- cubic ZnS(100)/SrN₂O₆(100): r²SCAN+rVV10 with HSE06 band edges VBO (ZnS − SrN₂O₆) 2.66 eV, CBO (ZnS − SrN₂O₆) 0.29 eV
- ZnCd₄SeSTe₃ [Cm]: PET-OMat-S (machine-learned potential) K_0 39 GPa
- Rb₄Au₂IBr [P2/m]: r²SCAN+rVV10 shifted to the HSE06 gap refractive index extrapolated to infinite wavelength 1.89, optical permittivity ε_opt 3.56, n at 589 nm 1.99, birefringence in the long-wavelength limit 0.015, refractive-index anisotropy at 589 nm 0.033, constringence 11
- YZrAl₄ [F-43m]: LDA softest optical mode frequency at q = 0 (negative if unstable) 161.4 cm⁻¹
- LiMoO2 [R-3m]: r²SCAN+U ω_max 642 cm⁻¹, mean vibrational frequency 343 cm⁻¹, first-moment Debye temperature 657 K, largest phonon band gap 14 cm⁻¹, zero-point energy (ZPE) 63.7 meV per atom, mass-specific isochoric heat capacity at 298 K 0.579 J g⁻¹ K⁻¹
- Cu₂AgZn₂Ga₂ [C2/m]: r2SCAN spectral width of the hyperbolic regime 0.00 eV, average imaginary part of the interband relative permittivity (800–2500 nm) 53
- LaAu₃Al₄ [P4/mmm]: r2SCAN spectral width of the hyperbolic regime 0.00 eV, average imaginary part of the interband relative permittivity (800–2500 nm) 28
- Nd7O5(SeO3)4Cl3 [P-1]: r2SCAN volume 16.7 Å3/atom
- NaBe2F5 [C2]: r2SCAN conduction-band effective mass 0.67 m0
- Li₂ZnF₄(111) surface [Cmmm]: r2SCAN (remark: perhaps lowered by a distortion) γ_surf 0.33 J/m^2
- HfBr2 [R3m]: HSE06+D3 computed smallest direct gap 2.02 eV, mass per unit volume 8.17 g/cm³, decomposition energy (negative if stable) 9 meV per atom
- Sc₃Ni₈Zn₃Al₂ [Pm-3m]: r2SCAN E_f -0.46 eV atom⁻¹
- KCdPdCl₆ [C2]: r²SCAN+rVV10 computed band gap 0.87 eV
- AgCoPtO4 [Imma], (110) surface, ending in half a plane of Ag over O: r²SCAN+U perpendicular relaxation of the outermost silver atoms away from the slab's central plane -0.27 Å
- La₂Ni₂Ge₂C [C2/m]: r2SCAN orbital-resolved DOS at E_F for La 5d (eV⁻¹ per La atom) 0.59, orbital-resolved DOS at E_F for La 4f (eV⁻¹ per La atom) 0.11, orbital-resolved DOS at E_F for Ni 3d (eV⁻¹ per Ni atom) 0.67, orbital-resolved DOS at E_F for Ge 4s (eV⁻¹ per Ge atom) 0.030, orbital-resolved DOS at E_F for Ge 4p (eV⁻¹ per Ge atom) 0.36, orbital-resolved DOS at E_F for C 2p (eV⁻¹ per C atom) 0.58
- LiBC [P6₃/mmc]: PBEsol, on the structure from HSE06, of the electrons alone, at long wavelengths n_PBEsol 3.448, optical birefringence from the PBEsol functional 0.527
- AlGa₂BSb₃As [Pm]: PBEsol longitudinal acoustic velocity (polycrystalline average) 4.612 km/s, S-wave velocity of the polycrystalline material 2.648 km/s, θ_D from the mean sound velocity 302.8 K
- AgTaF₆ [P-31c]: r2SCAN average Bader volume of Ag 20.8 Å³, average Bader volume of Ta 8.7 Å³, average Bader volume of F 16.2 Å³
- GeNb3S6 [P63/mcm]: HSE06+SOC intrinsic Seebeck coefficient at 300 K with DOS scattering 0 uV/K, intrinsic Seebeck coefficient at 600 K with DOS scattering -1 uV/K, intrinsic Seebeck coefficient at 900 K with DOS scattering -4 uV/K
- Ga₂Al₅P₇ [Imm2]: mTASK computed band gap 2.63 eV
- Ga₂NP [R3m]: SevenNet-0 (machine-learned potential) (remark: without LO-TO splitting) ω_max(Γ) 485 cm⁻¹
- cubic Rb₂TeBr₆: r²SCAN+rVV10 E_f -1.19 eV atom⁻¹
- Cu₄Be₁₀AuGa₅S₂₀ [I-4], temperature: 300: r2SCAN 4-phonon to total scattering rate ratio for heat-carrying modes (phonon BTE, r2SCAN, 300 K) 11.1 %, MFP below which phonons contribute 50% of κ_lat at 300 K (r²SCAN, BTE) 25.6 nm
- C₉H₁₁Cd₂NO₁₃(010) surface [P-1], terminated by a half layer of H₂O₂ over H: r²SCAN+rVV10 occupied surface-state level above the bulk VBM 0.55 eV, direction-averaged surface stress (tensile positive) -0.1 N/m
- TlCdF2Br [P4mm], sheet, 1 layer: HSE06 (remark: doubtful) surface electron affinity (EA) 1.61 eV
- Cs₃Mg₂F₇ [I4/mmm]: r2SCAN computed band gap 7.47 eV
- Cu₂HgSnTeSe₃ [Cm]: PBEsol highest Gamma-point phonon wavenumber of the calculated cell 216.9 cm⁻¹, mixing energy relative to Cu₂HgSnTe₄ and Cu₂HgSnSe₄ in the I-42m structure 7.704 meV per atom
- Ni₂GaAl₂ [I4mm]: r2SCAN mass per unit volume 6.41 g/cm³, decomposition energy (negative if stable) 132 meV per atom, cohesion energy 4.32 eV atom⁻¹, total DOS at the Fermi energy 0.25 per eV per atom
- Ca2PdH4 [I4/mmm]: r²SCAN0 computed min. direct gap 2.125 eV
- Sr₃CaO₄ [Cmmm], strontium-on-calcium antisite defect, Δμ at the growth limit of lowest defect ΔH_f: r²SCAN with HSE06 band edges (remark: Its formation energy is below zero at every Fermi level, so either the crystal takes up this defect in bulk, or a competing phase that would limit it isn't listed) formation energy (charge 0, Fermi level at VBM) -0.18 eV
- Y₂MgCo₂ [C2/c]: r2SCAN V_zz(Y) -4.59 ×10²¹ V/m², Y-site field-gradient asymmetry parameter 0.68, V_zz(Mg) 0.91 ×10²¹ V/m², Mg-site field-gradient asymmetry parameter 0.94, absolute value of eQV_zz/h at the magnesium nucleus 4.39 MHz, maximum magnesium nuclear quadrupole resonance (NQR) frequency 1.17 MHz
- Ca5AuGa4 [P4/mmm]: r2SCAN ε_1 at 633 nm -11, imaginary part of the dielectric function at 633 nm 9.1